Q: What does PET-OMat-S+D3(BJ) (machine-learned potential) give for monoclinic MgInSe₂I (P2/m)?
A: The cell volume V (5 atoms) is 140.5 Å³.

Task: estimate the r2SCAN result for orthorhombic CuMnZrS₄ (Imma).
Answer: cell volume V 538.2 Å³, number of formula units Z 4 and volume per atom 19.22 Å³

Task: estimate the PBEsol result for cubic Cu₃SbSe₄ (P4̄3m).
Answer: cell volume V (Z = 1) 159.4 Å³

Task: estimate the PBEsol result for orthorhombic TiZr₂C₂ (Immm).
Answer: cell volume V 140.4 Å³ and number of atoms in the cell 10